First-principles data

Crystal & Space group & Case & Theory & p-type DOS effective mass md* at the G₀W₀ level [m₀] \\
\hline
Al2GeSe & I-42d & - & G0W0@r²SCAN, with spin-orbit coupling where it matters, at 300 K & 2.34 \\
tetragonal barium peroxide & I4/mmm & start: r²SCAN, carriers: holes & G0W0@r²SCAN, with spin-orbit coupling where it matters, at 300 K & 3.87 \\